Simulation summary

Task: estimate the r2SCAN with HSE06 band edges result for nitrogen at the oxygen position in AuAsO4 (C2/c, no. 15) (frac. coords [0.02, 0.23, 0.07], Wyckoff symbol 8f).
Answer: number of unpaired electrons in the +1 charge state 0.00, number of unpaired electrons in the 0 charge state 1 and number of unpaired electrons in the -1 charge state 0.00

Task: estimate the r2SCAN with HSE06 band edges result for O vacancy in MgTeO4 (P2/c) (site 4g at 0.24 0.12 0.59) (remark: further charges may be stable).
Answer: number of unpaired electrons in the +2 charge state 0.00, number of unpaired electrons in the +1 charge state 1 and number of unpaired electrons in the 0 charge state 0.00

Q: What does r2SCAN with HSE06 band edges give for silicon at the antimony position in double perovskite Sr2YSbO6 (remark: further charges may be stable)?
A: The number of unpaired electrons in the 0 charge state is 1 and the number of unpaired electrons in the -1 charge state is 0.00.

Task: estimate the r2SCAN with HSE06 band edges result for vanadium at the zinc position in YZnPO (R-3m, no. 166).
Answer: number of unpaired electrons in the +2 charge state 1, number of unpaired electrons in the +1 charge state 2, number of unpaired electrons in the 0 charge state 3, number of unpaired electrons in the -1 charge state 4 and number of unpaired electrons in the -2 charge state 5